DFT results

Calculations on rhombohedral K2O (R-3m) with rev-vdW-DF2 yield a cell volume V (hexagonal axes) of 441.0 Å³ and a number of atoms in the cell of 18. With r²SCAN+rVV10, we obtain for monoclinic C7H9NO (P2_1/c) a unit-cell volume (Z = 4) of 641.5 Å³ and a volume per atom of 8.910 Å³. Calculations on CdIn2SnP4 (I-42m) with PET-OMat-S (machine-learned potential) yield a unit cell volume (16 atoms) of 421.3 Å³. Calculations on orthorhombic Ge2BiSb3Se8 (C222) with DFT-LDA yield a unit cell volume of 722.3 Å³ and a number of atoms in the cell of 28. With r²SCAN+rVV10, we obtain for monoclinic CuNH2 (P2_1/m) a volume of the unit cell (8 atoms) of 77.20 Å³. Calculations on Sr2NCl (R-3m) with r2SCAN meta-GGA yield a unit cell volume (hexagonal axes) of 276.3 Å³ and a number of formula units Z of 3. With PET-OMat-S (machine-learned potential), we obtain for rhombohedral Co3Mo2 (R-3m) a unit cell volume (hexagonal axes, 15 atoms) of 193.5 Å³. Calculations on hexagonal VC (P-6m2) with DFT (PBE) yield a unit-cell volume of 18.73 Å³ and a number of atoms in the cell of 2. Calculations on tetragonal Sn4ZnPt3Ba2 (P-4m2) with r2SCAN meta-GGA yield a unit-cell volume (Z = 1) of 244.2 Å³. Calculations on rhombohedral BN with GFN1-xTB (tight binding) yield a cell volume (hexagonal axes, 6 atoms) of 55.45 Å³. Calculations on orthorhombic MnHfAs2 (Pnnm) with r2SCAN meta-GGA yield a volume of the unit cell (Z = 2) of 157.0 Å³. With DFT (PBEsol), we obtain for trigonal In2ScLaO6 (P-3m1) a unit cell volume (10 atoms) of 141.5 Å³. Calculations on cubic Ga2Co6Y3 (Im-3m) with r2SCAN meta-GGA yield a cell volume V of 704.4 Å³ and a number of formula units Z of 4. Calculations on LiTiAs (Pnma) with r2SCAN meta-GGA yield a volume of the conventional unit cell (12 atoms) of 177.8 Å³. Calculations on CsRb2I3 (P-3m1) with TM yield a volume of the conventional unit cell (Z = 1) of 306.8 Å³ and a volume per atom of 51.14 Å³. Calculations on PbCd2Se2Te (P3m1) with r2SCAN meta-GGA yield a unit cell volume (6 atoms) of 160.1 Å³. Calculations on rhombohedral Ga2Sr3O6 (R-3m) with HSE06 hybrid DFT yield a cell volume V (hexagonal axes) of 1608 Å³ and a number of formula units Z of 9. Calculations on rhombohedral Cu3Ir (R-3m) with DFT (PBEsol) yield a conventional cell volume (hexagonal axes, 12 atoms) of 147.3 Å³. Calculations on monoclinic Zn2Mg (C2/c) with r2SCAN meta-GGA yield a unit-cell volume of 195.0 Å³ and a number of atoms in the cell of 12. With r²SCAN+U, we obtain for Al3CrO6 (R-3c) a unit cell volume (hexagonal axes, 120 atoms) of 1057 Å³. Calculations on hexagonal ZnNi3Ta2 (P6_3/mmc) with r2SCAN meta-GGA yield a volume of the unit cell of 156.5 Å³, a number of formula units Z of 2 and a volume per atom of 13.04 Å³. Calculations on orthorhombic Pd3Sr2Si5 (Ibam) with r2SCAN meta-GGA yield a conventional cell volume of 730.4 Å³ and a number of atoms in the cell of 40. Calculations on tetragonal ZnCd4SeTe4 (I-4m2) with r2SCAN meta-GGA yield a unit cell volume of 650.9 Å³, a number of atoms in the cell of 20 and a volume per atom of 32.54 Å³. Calculations on monoclinic MgSiO3 (C2/m) with DFT (PBEsol) yield a unit-cell volume (20 atoms) of 183.4 Å³ and a volume per atom of 9.171 Å³.